{"formula": "Ta4O", "sg": "C2/m", "xc": "PBEsol", "calculated band gap [eV]": 0.00}
{"formula": "ScCo2RbBr8", "sg": "C2/m", "xc": "r2SCAN+U+rVV10", "calculated band gap [eV]": 2.60}
{"formula": "Ta2CSeS", "sg": "Cm", "xc": "HSE06+D3(BJ)", "calculated band gap [eV]": 0.00}
{"formula": "Sn5TeSe4", "sg": "I4", "xc": "HSE06", "calculated band gap [eV]": 0.53, "experiment": "SnSe0.8Te0.2 (alloy, Pnma): optical gap = 0.6 eV (298 K, Te content approximately 20%, near solubility limit)"}
{"formula": "Cd2Ca5Sr2Se3S6", "sg": "P-3m1", "xc": "HSE06", "calculated band gap [eV]": 2.13}
{"formula": "SnSi2", "sg": "P3m1", "case": "ε_biax = +1.2% in the (0001) plane", "xc": "r2SCAN0", "calculated band gap [eV]": 1.39}
{"formula": "Sc3GeS2", "sg": "P6_322", "xc": "PBEsol", "calculated band gap [eV]": 0.00}
{"formula": "Zr6ON6", "sg": "P3m1", "xc": "r2SCAN", "calculated band gap [eV]": 0.00}